Formula & Space group & Theory & Result \\
\hline
Mg$_{2}$Rh$_{3}$Te & P$\bar{3}$m1 & r²SCAN & distance between the nearest magnesium and rhodium atoms 2.67 Å; distance between the nearest rhodium and tellurium atoms 2.70 Å \\
Mg$_{2}$PtSc & F$\bar{4}$3m & r²SCAN & first-neighbor distance r(Mg–Mg) 2.87 Å; distance between the nearest scandium and platinum atoms 2.87 Å \\